{"formula": "Al5Se8", "sg": "F-43m", "xc": "PBEsol", "bulk modulus B [GPa]": 57}
{"formula": "SrZn11", "sg": "I41/amd", "xc": "r2SCAN", "bulk modulus B [GPa]": 82}
{"formula": "Co3SbTe3Se2", "sg": "P21", "xc": "r2SCAN", "bulk modulus B [GPa]": 89}
{"formula": "GaLa3O", "sg": "Pm-3m", "xc": "r2SCAN+rVV10", "bulk modulus B [GPa]": 75}
{"formula": "CaIrLa", "sg": "P3m1", "xc": "HSE06", "bulk modulus B [GPa]": 28}
{"formula": "Ta5W4", "sg": "I4/mmm", "xc": "r2SCAN+rVV10", "bulk modulus B [GPa]": 250}
{"formula": "Ge2SiTe3Y6", "sg": "C2/m", "xc": "r2SCAN+rVV10", "bulk modulus B [GPa]": 66}
{"formula": "La2NbS8Ta", "sg": "C2", "xc": "PBEsol", "bulk modulus B [GPa]": 74}
{"formula": "Ni3Ta7O20", "sg": "C2/m", "xc": "r2SCAN", "bulk modulus B [GPa]": 204}
{"formula": "La3Ni2B2N3", "sg": "I4/mmm", "xc": "r2SCAN", "bulk modulus B [GPa]": 153}
{"formula": "Ir6NbZr", "sg": "P4/mmm", "xc": "r2SCAN", "bulk modulus B [GPa]": 313}
{"formula": "MnNi6", "sg": "C2/m", "xc": "SevenNet-l3i5 (machine-learned potential)", "bulk modulus B [GPa]": 187}
{"formula": "CO8Sc9", "sg": "I4/mmm", "xc": "PBEsol", "bulk modulus B [GPa]": 189}
{"formula": "Ba3O6Se", "sg": "R-3", "xc": "SevenNet-l3i5 (machine-learned potential)", "bulk modulus B [GPa]": 91}
{"formula": "TaWO5", "sg": "C2/c", "xc": "r2SCAN+U", "bulk modulus B [GPa]": 226}
{"formula": "CSbSc2", "sg": "P63/mmc", "xc": "r2SCAN", "bulk modulus B [GPa]": 106}